First-principles data

DFT-r2SCAN run on orthorhombic calcium bismuth tantalate, T = 300 K finished: lattice thermal conductivity along the a axis = 0.87 W m⁻¹ K⁻¹, κ_ph ∥ b = 1.8 W m⁻¹ K⁻¹, lattice thermal conductivity along the c axis = 1.9 W m⁻¹ K⁻¹